First-principles data

| crystal | symmetry | theory | result |
|---|---|---|---|
| La3Pt2Zn2Si4 | Immm, no. 71 | r2SCAN meta-GGA | DOS at E_F with SOC 0.37 per eV per atom; cohesive energy per atom with spin-orbit coupling (SOC) 4.90 eV atom⁻¹ |
| IrZnSn4 | C2/m, no. 12 | r2SCAN meta-GGA | DOS at E_F with SOC 0.41 per eV per atom |
| Zr2Ru5B2Sb | P4/mbm, no. 127 | r2SCAN meta-GGA | DOS at E_F with SOC 0.31 per eV per atom |
| Pb2As2Po5 | P-3m1, no. 164 | r2SCAN+rVV10 | DOS at E_F with SOC 0.06 per eV per atom |
| CsYbTe4 | P4/nbm, no. 125 | r2SCAN+rVV10 | DOS at E_F with SOC 0.68 per eV per atom |
| WNiRu2 | P4/mmm, no. 123 | r2SCAN meta-GGA | DOS at E_F with SOC 0.49 per eV per atom; cohesive energy per atom with spin-orbit coupling (SOC) 6.12 eV atom⁻¹ |
| NiPt3Zn4 | I4/mmm, no. 139 | r2SCAN meta-GGA | DOS at E_F with SOC 0.23 per eV per atom; cohesive energy per atom with spin-orbit coupling (SOC) 3.75 eV atom⁻¹ |
| MgHf5Zn6 | Immm | r2SCAN meta-GGA | DOS at E_F with SOC 0.52 per eV per atom; cohesive energy per atom with spin-orbit coupling (SOC) 3.59 eV atom⁻¹ |
| BiCu6O8 | Fm-3m, no. 225 | r2SCAN+U | DOS at E_F with SOC 0.05 per eV per atom |
| Ti2AuZn3 | Fmmm, no. 69 | r2SCAN meta-GGA | DOS at E_F with SOC 0.45 per eV per atom |
| HfNb3 | Cmcm, no. 63 | r2SCAN meta-GGA | DOS at E_F with SOC 1.21 per eV per atom; cohesive energy per atom with spin-orbit coupling (SOC) 6.22 eV atom⁻¹ |
| Sc4Ir3Zn | I4/mmm, no. 139 | r2SCAN meta-GGA | DOS at E_F with SOC 0.37 per eV per atom; cohesive energy per atom with spin-orbit coupling (SOC) 5.53 eV atom⁻¹ |